{"compound": "hexagonal MgV2Se3", "space_group": "P-6m2, no. 187", "method": "r2SCAN+DMFT at 600 K, paramagnetic", "maximum instantaneous local moment along a single axis (DMFT) [μ_B]": 3.04, "DMFT long-time local moment along one axis in the paramagnetic state, maximum over sites [μ_B]": 2.92, "DMFT band gap in the paramagnetic phase [eV]": 1.5}